DFT results

Formula & Space group & Method & Remark & Magnetic moment [μB/formula unit] \\
\hline
TiCu & P4/mmm & LDA & - & 0.43 \\
BaThSe3 & Pnma & r²SCAN & - & 0.00 \\
Mn7OF12 & P-4 & r2SCAN+U+rVV10 & - & 0.00 \\
Ti5Ge2Si & I4/mcm & r²SCAN & - & 0.00 \\
FeNiSi2 & P21 & r²SCAN & - & 0.00 \\
Sc5Te3 & P63/mcm & r²SCAN & - & 0.00 \\
CsCl-type HfCo & - & GGA-PBE & not the ground state; doubtful & 0.76 \\
Sr2MnWO6 & C2/m & r2SCAN+U & - & 0.00 \\
Li2CrCl2F2 & Fdd2 & r2SCAN+U & - & 0.00 \\
Ba2CuOsO6 & I4/mmm & r²SCAN & - & 2.6 \\
Cs3Co2Fe2O8 & C2 & r2SCAN+U & - & 1.00 \\
Ca2V3O8 & C2/m & r²SCAN & - & 3.00 \\
Sm3IrIn5 & P321 & r²SCAN & 4f moments left out & 0.00 \\
Fe4P & Pm-3m & revPBE & another spin order may be lower & 9.31 \\
Rb2VO3 & C2/m & r2SCAN+U & - & 0.00 \\
CuCrF6 & R-3 & r2SCAN+U & - & 5.00 \\
CaIr2O6 & P-31m & GGA-PBEsol & other calculations of this phase find no net moment & 1.97 \\
Ti12O25 & C2/m & r²SCAN & the magnetic order is undecided & 1.00 \\
UVI6 & C2/m & r2SCAN+U+rVV10 & - & 0.00 \\
Ta2Co2GeSi & P-4m2 & r²SCAN & - & 0.00 \\
KZnSb & P4/nmm & HSE06+D3 & - & 0.00 \\
NaFe2Sb2 & I4/mmm & LDA & another spin order may be lower & 4.30 \\
quaternary Heusler MnCoNiGa & - & r²SCAN & - & 5.05 \\
Hf5NiSb3 & P63/mcm & GGA-PBE & - & 0.00 \\
WRh6Pt2Zn & P4/mmm & r²SCAN & - & 0.00 \\
CsAgF5 & P21 & r²SCAN & - & 0.00 \\
SrMn2Cl6 & P-31m & r2SCAN0 & other calculations of this phase find no net moment & 10.00 \\
LaMgAl2 & Cmcm & r²SCAN & - & 0.00 \\
RbBaVO3 & Cmce & r²SCAN & - & 0.00 \\
Mo5C2 & C2/c & r²SCAN & - & 0.00 \\
Co3Ir3Al5Ge & Cmm2 & GGA-PBEsol & another spin order may be lower & 1.61 \\
TiHCl & Pmmn & rev-vdW-DF2 & - & 0.00 \\